r²SCAN gives RuMn3Ti4 (Pmmm) a cell volume V (8 atoms) of 111.8 Å³.
r²SCAN gives LiSbTe2 (P-3m1) a volume of the conventional unit cell of 114.8 Å³, a number of atoms in the cell of 4 and a volume per atom of 28.69 Å³.
MACE-MPA-0 (machine-learned potential) predicts that In3ScO6 (P-3m1) has a cell volume V (10 atoms) of 136.8 Å³.
r²SCAN predicts that Pd3RhCa2Sb4 (P-4m2) has a cell volume (10 atoms) of 223.7 Å³ and a volume per atom of 22.37 Å³.
EAM (force field) gives Mo (Im-3m) a cell volume V of 31.26 Å³ and a number of atoms in the cell of 2.
r²SCAN gives CoYSi (P4/nmm) a volume of the unit cell of 105.2 Å³ and a number of formula units Z of 2.
r²SCAN predicts that SnAg3 (Pm-3m) has a conventional cell volume of 75.53 Å³ and a number of atoms in the cell of 4.
PET-OMAD-S (machine-learned potential) gives VIrO4 (Cmmm) a unit cell volume of 121.1 Å³ and a number of formula units Z of 2.
r²SCAN+rVV10 gives PbSi4O9 (C2) a unit cell volume of 308.8 Å³ and a number of formula units Z of 2.
r²SCAN+rVV10 predicts that RuC3O3Br2 (C2/m) has a conventional cell volume (Z = 4) of 680.0 Å³.
r²SCAN+rVV10 gives MgTe (Fm-3m) a volume of the unit cell of 208.0 Å³, a number of formula units Z of 4 and a volume per atom of 26.00 Å³.
GGA-PBEsol gives cubic Na2S a unit cell volume (Z = 4) of 275.4 Å³.
GGA-PBEsol predicts that PbCdAg2S2Se2 (Fmm2) has a volume of the conventional unit cell (32 atoms) of 836.7 Å³.
GGA-PBEsol predicts that Hg3Mg3Se5Te (P3m1) has a volume of the unit cell (12 atoms) of 342.5 Å³.
r²SCAN+rVV10 gives In2Ga3As4Sb (Cm) a unit cell volume of 515.6 Å³ and a number of formula units Z of 2.
PBE+U gives Ni3Li5As4O16 (Pm) a conventional cell volume (28 atoms) of 306.6 Å³.
r²SCAN+D4 gives POCl7 (Cm) a volume of the conventional unit cell of 524.7 Å³ and a number of atoms in the cell of 18.
GGA-PBEsol predicts that CrTiHfN3 (P3m1) has a unit cell volume (6 atoms) of 58.15 Å³.
rigid-ion Morse (force field) predicts that ScAlO3 (Pnma) has a unit cell volume (20 atoms) of 205.7 Å³ and a volume per atom of 10.29 Å³.
GGA-PBEsol predicts that AlPt2Hf2Sb (I-42d) has a unit cell volume of 484.6 Å³ and a number of atoms in the cell of 24.
optB88-vdW gives Na2O (Fm-3m) a cell volume of 169.3 Å³ and a number of atoms in the cell of 12.
DFT-LDA gives K3SeH (Pm-3m) a unit cell volume (Z = 1) of 122.0 Å³.
r²SCANh predicts that anti-Ruddlesden–Popper Ca4As2O has a unit cell volume of 316.4 Å³ and a number of atoms in the cell of 14.
GGA-PBEsol predicts that In3Au2Pt6Pd (P3m1) has a unit cell volume of 197.9 Å³ and a number of formula units Z of 1.
GGA-PBE predicts that Fe2Ni (I4/mmm) has a unit-cell volume (6 atoms) of 68.75 Å³.
BEEF-vdW gives Mg7Si4O14(OH)2 (C2) a unit cell volume of 562.6 Å³ and a number of formula units Z of 2.
r²SCAN predicts that InAu4Cu4 (I4/m) has a unit cell volume of 280.3 Å³, a number of atoms in the cell of 18 and a volume per atom of 15.57 Å³.
PET-MAD-S 1.6 (machine-learned potential) predicts that Na2RbCsSe2 (P4mm) has a conventional cell volume of 193.5 Å³ and a number of formula units Z of 1.
GGA-PBE gives γ-Si3N4 (Fd-3m) a cell volume of 472.7 Å³ and a number of formula units Z of 8.
optB86b-vdW predicts that Tl4PbTe3 (I4/mcm) has a conventional cell volume of 1039 Å³ and a number of formula units Z of 4.
HSE predicts that RePbF6 (R-3) has a unit cell volume (hexagonal axes, Z = 3) of 490.2 Å³ and a volume per atom of 20.43 Å³.
r²SCAN+rVV10 gives InMg2SbN4 (Pmn2_1) a conventional cell volume of 221.0 Å³ and a number of atoms in the cell of 16.